Computed values

r2SCAN with HSE06 band edges predicts that ZrO2 covered by crystalline Au, with 7 O/nm² at the interface (remark: a learned potential made the glass; doubtful) has a hole barrier of 1.154 eV.

r2SCAN with HSE06 band edges predicts that erbium at the scandium position in Sc2SeS2 [Immm] (optimal growth conditions for forming the defect) has a formation energy with Fermi level in mid gap of 0.14 eV.

r2SCAN with HSE06 band edges gives Hg on Ag's site in Ag2HgSiS4 [I-42m] (in the growth that favours it most) a formation energy with Fermi level at valence band top (charge +1) of -0.62 eV, a formation energy with Fermi level at valence band top (charge 0) of 0.89 eV and a formation energy with Fermi level at valence band top (charge -1) of 2.57 eV.

r2SCAN meta-GGA predicts that SrPdAuAl2 [P4/nmm] has a unscreened plasma energy of free electrons of 4.83 eV, a least unscreened plasma energy over polarisations of 3.76 eV, a lowest plasmon of 12.71 eV, a plasmonic quality −ε1/ε2 at 633 nm of 0.54, a sunlight absorbed by an opaque piece of 31 % and a daylight through a 10 nm film of 30 %.

r2SCAN meta-GGA gives Al2CO [Pna21] a bulk modulus of 165 GPa.

r2SCAN meta-GGA predicts that the (010) surface of Ba3Si2B6O16 [P-1] (ending in Ba over O) has an outer atoms move out from slab middle (Ba) of -0.37 Å.

r2SCAN+rVV10 gives C5H4ClNO3S [P21/c] a quadrupole coupling size (S) of 4.45 MHz, a highest NQR line (S) of 2.32 MHz, a field gradient Vzz (Cl) of 36.1 ×10²¹ V/m², a field gradient's asymmetry (Cl) of 0.26, a quadrupole coupling size (Cl) of 71.3 MHz and a highest NQR line (Cl) of 36.1 MHz.

LDA (VWN) gives Ti2InC MAX phase (-2.25% strain along [0001], no Poisson relaxation) a density of states within about 0.2 eV of the Fermi level of 0.316 states/eV per atom.

r2SCAN meta-GGA gives filled skutterudite SrRu4P12 a wavelength (dip in reflectance) of 720 nm and a reflectance (dip in reflectance) of 31 %.

r2SCAN meta-GGA predicts that Ba3PdAl10O20 [C2/m] has a formation energy of -3.1 eV per atom.

r2SCAN meta-GGA gives Sc2IrGe3 [Cm] an electrons per atom (filled shells, Ge 4p) of 2.9 and a band centre from the Fermi level (filled shells, Ge 4p) of -3.84 eV.

r2SCAN with HSE06 band edges gives interstitial tantalum in Li5TaO5 [C2/m] (optimal growth conditions for forming the defect) (remark: further charges may be stable) a formation energy with Fermi level at valence band top (charge +4) of -10.71 eV, a formation energy with Fermi level at valence band top (charge +3) of -7.20 eV and a formation energy with Fermi level at valence band top (charge +2) of -2.95 eV.